First-principles data

* Al1 Ir4 Nb2 Ti1 (R-3m): PET-OMat-S (machine-learned potential) conventional cell volume (hexagonal axes) 377.8 Å³, number of atoms in the cell 24
* K2GaAlO4 (C2): r2SCAN cell volume V (16 atoms) 285.6 Å³
* B2 iron rhodium (Pm-3m): r2SCAN unit cell volume (Z = 1) 26.82 Å³, volume per atom 13.41 Å³
* La1 N2 O1 Ta1 (Fmm2): HSE06 cell volume V 524.9 Å³, number of formula units Z 8, volume per atom 13.12 Å³